Compound & Space group & Theory & Result \\
\hline
trigonal B$_4$Hg$_4$Ti$_3$ & P$\bar{3}$m1 & r2SCAN+rVV10 & cell volume V (11 atoms) 152.5 Å³ \\
rhombohedral CdS$_4$TeZn$_4$ & R3m & MACE-MPA-0 (machine-learned potential) & cell volume V (hexagonal axes) 694.1 Å³; number of formula units Z 3 \\